DFT results

Within PET-MAD-S 1.6+D3(BJ) (machine-learned potential), ZnGeN2 [R-3m] is found to have a frequency of the lowest Γ-point optical mode (negative values denote imaginary frequencies) of 108.0 cm⁻¹.
BaEuAl4O8 [P-31m] was studied in HSE06, where its E_g (HSE06) equals 2.21 eV.
Within r2SCAN, YPd2 [I4/mmm] is found to have a ρ of 8.79 g cm⁻³, an energy above the convex hull of competing phases of 147 meV atom⁻¹, an atomization energy per atom of 4.87 eV/atom and a DOS at E_F of 0.59 per eV per atom.
Within PBEsol, CrMn2GaB4 [Pmmm] is found to have a formation energy per atom of -0.39 eV/atom.
HfTi2SiO8 [Pmmm] was studied in PBEsol, where its calculated band gap equals 1.30 eV.
Mo3Sb [Pm-3n] was studied in r2SCAN, where its ρ equals 10.31 g cm⁻³, its energy above the convex hull of competing phases equals 106 meV atom⁻¹, its atomization energy per atom equals 4.74 eV/atom and its DOS at E_F equals 0.59 per eV per atom.
Within r2SCAN, Sr2LuSbO6 [R-3] is found to have a formation energy per atom of -2.95 eV/atom.
ScMgB [P-3m1] was studied in r2SCAN, where its formation energy per atom equals -0.45 eV/atom.
Within r2SCAN, GeSi3 [P3m1] is found to have a unit-cell edge length a of 3.865 Å, a c lattice constant of 6.392 Å, a ρ of 3.150 g cm⁻³, a ⟨d_NN⟩ of 2.369 Å, a minimum distance from Ge to its nearest neighbors of 2.382 Å and a longest center-to-vertex distance in the Ge coordination polyhedron of 2.414 Å.
LaRhC2 [Amm2] was studied in PBEsol with the coupling to phonons, where its γ equals 2.03 mJ/(mol K²).
BaPd2Ge2 [I4/mmm] was studied in PBEsol, where its total magnetic moment per atom equals 0.00 Bohr magnetons per atom.
Within r2SCAN, LiRu2Si [Fm-3m] is found to have a cell volume per atom of 12.0 Å^3/atom.
Sc4N3S [R-3m] was studied in r2SCAN, where its formation energy per atom equals -2.14 eV/atom.
Within r2SCAN, In3OBr [R3m] is found to have a cell volume per atom of 28.5 Å^3/atom.
Mg2Ir3Ge [Cmmm] was studied in anisotropic Eliashberg theory in PBEsol, where its anisotropic Eliashberg T_c equals 0.0 K.
Ga5AlSiAs5 [R3] (closely spaced impurity pair) was studied in PBE, where its unit-cell edge length a equals 6.955 Å, its c lattice constant equals 40.41 Å and its minimum Si–Si separation equals 4.015 Å.
Within r2SCAN+U, Au2V2F15 [P-1] is found to have a ρ of 4.36 g cm⁻³.
Within r2SCAN+rVV10, YGa3 [Pm-3m] is found to have a formation energy per atom of -0.56 eV/atom.
Within HSE06, Li2BeSiO4 [I-42m] is found to have a calculated minimum vertical gap between the valence and conduction bands of 7.68 eV.
Cd2SSe [P4/mmm] was studied in PET-OMAD-S (machine-learned potential), where its formation energy per atom equals -0.49 eV/atom.
RuAsSe [P21/c] was studied in r2SCAN, where its total magnetic moment per atom equals 0.00 Bohr magnetons per atom.
Within PBEsol+D3(BJ), KS3Br [R3m] (remark: doubtful) is found to have a CBM effective mass of 1.62 m0.
TaOCl3 [P42/mnm] was studied in r2SCAN+rVV10, where its calculated minimum vertical gap between the valence and conduction bands equals 3.52 eV.
Within r2SCAN+rVV10, RbCuS [Cmcm] is found to have a calculated band gap of 1.95 eV.
Within r2SCAN, Cu2HgZrSe4 [I-42m] is found to have a cell volume per atom of 24.6 Å^3/atom.
Within SCAN, alpha-CsHF2 [I4/mcm] is found to have a CBM effective mass of 0.51 m0.
inverse perovskite LiSrH3 [Pm-3m] was studied in HSE06, where its calculated minimum vertical gap between the valence and conduction bands equals 3.94 eV.
Li2FeCl4 [Cmmm] was studied in r2SCAN+rVV10, where its cell volume per atom equals 18.6 Å^3/atom.
Within r2SCAN+rVV10, Hg3BeTe4 [P-43m] is found to have a ρ of 7.46 g cm⁻³, an energy above the convex hull of competing phases of 28 meV atom⁻¹ and an atomization energy per atom of 2.22 eV/atom.
InAlP2 [P3m1] (biaxially strained by -3% in the (0001) plane) was studied in PBEsol, where its cell volume per atom equals 21.8 Å^3/atom.
Within PBEsol, MgVIr2 [Fm-3m] (remark: the magnetic order is undecided) is found to have a total magnetic moment per atom of 0.22 Bohr magnetons per atom.
Within an independent-particle absorption spectrum (r2SCAN, shifted to HSE06's gap), BaYCuS3 [Cmcm] (gap: HSE06, wavelength: 589, thickness: 500) is found to have a calculated blueshift of the optical absorption onset from the electronic band gap of 0.64 eV, a polarization-dependent absorption edge shift of 0.47 eV, a linear absorption coefficient at a wavelength of 589 nm of 0.00 per μm, a maximum theoretical power conversion efficiency (PCE) of a solar absorber layer 500 nm thick of 5.8 %, a refractive index at 589 nm of 2.54 and a birefringence (λ = 589 nm) of 0.084.